At the r2SCAN+U+rVV10 level, monoclinic CrBr2 in C2/m shows a net magnetic moment μ of 0.0 μB per atom.
According to DFT-r2SCAN, ZrTi2Fe9 in R-3m has a net magnetic moment μ of 1.5 μB per atom.
According to DFT-r2SCAN, hexagonal Zr6FeGa2 in P-62m has a net magnetic moment μ of 0.0 μB per atom.
According to DFT-r2SCAN, tetragonal FeAl2B2 in P4/mbm has a net magnetic moment μ of 0.0 μB per atom.
At the BEEF-vdW level, UCoSb in F-43m (remark: doubtful) shows a net magnetic moment μ of 0.7 μB per atom.
According to WC, rhombohedral Fe3CoSi4 in R3 has a net magnetic moment μ of 0.2 μB per atom.
According to DFT-r2SCAN, hexagonal Pa2ZnSi3 in P-6m2 has a net magnetic moment μ of 0.0 μB per atom.
At the DFT-r2SCAN level, orthorhombic GaAl4N5 in Cmc21 shows a net magnetic moment μ of 0.0 μB per atom.
According to DFT-r2SCAN, Ta2MoB6 in P6/mmm has a net magnetic moment μ of 0.0 μB per atom.
At the DFT-r2SCAN level, BaSrCaFeO5 in Imm2 shows a net magnetic moment μ of 0.4 μB per atom.
At the DFT-r2SCAN level, trigonal Sr9In3N2 in P-3m1 shows a net magnetic moment μ of 0.0 μB per atom.
At the r2SCAN+rVV10 level, orthorhombic Rb2P2S6 in Immm shows a net magnetic moment μ of 0.0 μB per atom.
At the HSE06+D3 level, orthorhombic BaEu2ZnO5 in Pnma (remark: in its own antiferromagnetic order) shows a net magnetic moment μ of 0.0 μB per atom.
According to r2SCAN+U, CaLa2VO6 in P21/c has a net magnetic moment μ of 0.1 μB per atom.
At the r2SCAN+U+rVV10 level, monoclinic Na2CuBr4 in C2/m shows a net magnetic moment μ of 0.0 μB per atom.
At the DFT-r2SCAN level, orthorhombic Nb2CrSi6 in C222 shows a net magnetic moment μ of 0.0 μB per atom.
According to DFT-r2SCAN, CaMn4P2 in Cmmm has a net magnetic moment μ of 0.0 μB per atom.
According to r2SCAN+U, orthorhombic V2SiO5 in Fddd has a net magnetic moment μ of 0.0 μB per atom.
At the DFT-r2SCAN level, orthorhombic MgVO3 in Cmcm shows a net magnetic moment μ of 0.0 μB per atom.
At the DFT-HSE06 level, orthorhombic Ba2InSbTe2 in Pnma shows a net magnetic moment μ of 0.0 μB per atom.
At the r2SCAN+U+rVV10 level, AgMn5I12 in C2/m shows a net magnetic moment μ of 1.3 μB per atom.
At the WC level, cubic Sr2ScRuO6 in Fm-3m (remark: not the ground state) shows a net magnetic moment μ of 0.2 μB per atom.
According to DFT-r2SCAN, trigonal Hf3TaV8 in P3m1 has a net magnetic moment μ of 0.3 μB per atom.
According to DFT-r2SCAN, orthorhombic Ni5CuZn2 in Pbam has a net magnetic moment μ of 0.3 μB per atom.